Computed values

## KNaSb₂S₄ (P1, No. 1)
r2SCAN+rVV10 results
magnetic moment: 0.00 μB/formula unit

## TlThF5 (Amm2)
hybrid DFT (HSE06) results
magnetic moment: 0.00 μB/formula unit

## VCo (Pm-3m, No. 221)
DFT (r2SCAN) results
magnetic moment: 1.97 μB/formula unit

## Fe₈RuNi (P3m1, No. 156)
DFT (PBEsol) results
remark: another spin order may be lower
magnetic moment: 0.69 μB/formula unit

## CsPbLaF₆ (I4mm, No. 107)
PBE0 results
magnetic moment: 0.00 μB/formula unit

## SrFe₂As₂ (I4/mmm, No. 139)
DFT (LDA) results
magnetic moment: 0.00 μB/formula unit

## K₂Sn(SO₄)₂ (R-3m, No. 166)
DFT (r2SCAN) results
magnetic moment: 0.00 μB/formula unit

## FeTe (C2/m, No. 12)
r2SCAN+rVV10 results
remark: the magnetic order is undecided
magnetic moment: 2.73 μB/formula unit

## HfMo₃Fe₈ (P3m1, No. 156)
DFT (r2SCAN) results
magnetic moment: 20.62 μB/formula unit

## La3Ni (Pnma)
vdW-DF3-opt2 results
magnetic moment: 0.00 μB/formula unit

## CrTaSe4 (Pmn21)
rev-vdW-DF2 results
remark: another spin order may be lower
magnetic moment: 2.71 μB/formula unit

## La₂Rh₄FeAs₃ (P-4m2, No. 115)
hybrid DFT (HSE06) results
remark: another spin order may be lower
magnetic moment: 3.27 μB/formula unit

## CaBe₄SiAs₂ (R-3m, No. 166)
r2SCAN+rVV10 results
magnetic moment: 0.00 μB/formula unit

## CaVS₃ (P4mm, No. 99)
DFT (PBE) results
remark: another spin order may be lower
magnetic moment: 1.01 μB/formula unit

## Ca₃Zn₂Sn₃ (Cmcm, No. 63)
DFT (r2SCAN) results
magnetic moment: 0.00 μB/formula unit

## Ni₇Zn₄Te₂ (P4mm, No. 99)
DFT (r2SCAN) results
remark: the magnetic order is undecided
magnetic moment: 0.35 μB/formula unit

## ScBeSi (P-62m, No. 189)
DFT (r2SCAN) results
magnetic moment: 0.00 μB/formula unit

## RuMn₃S₈ (R-3, No. 148)
DFT (PBEsol) results
remark: another spin order may be lower
magnetic moment: 3.01 μB/formula unit

## Hf₃Ni₇ (P-1, No. 2)
DFT (r2SCAN) results
magnetic moment: 0.00 μB/formula unit

## LaIrAs (I4₁md, No. 109)
DFT (r2SCAN) results
magnetic moment: 0.00 μB/formula unit

## ZnNi₃O₄ (Pm-3m, No. 221)
LDA (VWN) results
remark: not the ground state
magnetic moment: 0.00 μB/formula unit

## Cs3Mo5S10F3 (P-1)
r2SCAN+rVV10 results
magnetic moment: 0.00 μB/formula unit

## GdTh₂As₂Te (P6₃/mmc, No. 194)
DFT (PBE) results
magnetic moment: 6.72 μB/formula unit

## Mn3NiZnGa (P3m1)
DFT (PBE) results
magnetic moment: 0.00 μB/formula unit